DFT results

LaAuZn3 (space group Cmcm) by r2SCAN -> elastic constant (C44) 35.1 GPa, elastic constant (C55) 18.9 GPa, elastic constant (C66) 17.1 GPa
La3Ir2Si4 (space group #12) by r2SCAN -> elastic constant (C11) 149 GPa, elastic constant (C12) 80.1 GPa, elastic constant (C13) 71.1 GPa, elastic constant (C22) 166 GPa, elastic constant (C23) 88.9 GPa, elastic constant (C33) 152 GPa
Y3Sb2P (space group #164) by r²SCAN+rVV10 -> elastic constant (C11) 128 GPa, elastic constant (C12) 37.3 GPa, elastic constant (C13) 52.5 GPa, elastic constant (C33) 121 GPa, elastic constant (C44) 63.6 GPa, elastic constant (C14) 19.3 GPa
MgP2O6 (space group #15) by r2SCAN -> elastic constant (C44) 69.0 GPa, elastic constant (C55) 45.9 GPa, elastic constant (C66) 50.1 GPa, elastic constant (C15) 1.5 GPa, elastic constant (C25) -5.6 GPa, elastic constant (C35) 1.5 GPa
Sc3In2Se6 (space group C2/m) by r²SCAN+rVV10 -> elastic constant (C44) 27.8 GPa, elastic constant (C55) 27.9 GPa, elastic constant (C66) 33.4 GPa, elastic constant (C15) -9.5 GPa, elastic constant (C25) 8.9 GPa, elastic constant (C35) -0.2 GPa
ScRu6P4 (space group #187) by r2SCAN -> elastic constant (C11) 422 GPa, elastic constant (C12) 166 GPa, elastic constant (C13) 193 GPa, elastic constant (C33) 352 GPa, elastic constant (C44) 107 GPa
Y2RuAu (space group #225) by r2SCAN -> elastic constant (C11) 147 GPa, elastic constant (C12) 88.9 GPa, elastic constant (C44) 40.1 GPa
C6H8O4Zn (space group #13) by r²SCAN+rVV10 -> elastic constant (C46) -8.3 GPa
K2FeP2O7 (space group #113) by r²SCAN+U and HSE06 -> elastic constant (C11) 106 GPa, elastic constant (C12) 50.5 GPa, elastic constant (C13) 28.8 GPa, elastic constant (C33) 60.1 GPa, elastic constant (C44) 20.9 GPa, elastic constant (C66) 31.8 GPa
SrLa2Cu2O6 (space group #139) by r2SCAN -> elastic constant (C11) 268 GPa, elastic constant (C12) 86.3 GPa, elastic constant (C13) 81.6 GPa, elastic constant (C33) 235 GPa, elastic constant (C44) 55.7 GPa, elastic constant (C66) 78.2 GPa
LaHfB4 (space group P6/mmm) by r2SCAN -> elastic constant (C11) 419 GPa, elastic constant (C12) 50.0 GPa, elastic constant (C13) 71.6 GPa, elastic constant (C33) 395 GPa, elastic constant (C44) 174 GPa
LiGdTe2 (space group #166) by r²SCAN+rVV10 -> elastic constant (C11) 73.2 GPa, elastic constant (C12) 21.1 GPa, elastic constant (C13) 19.9 GPa, elastic constant (C33) 56.8 GPa, elastic constant (C44) 17.3 GPa, elastic constant (C14) 0.9 GPa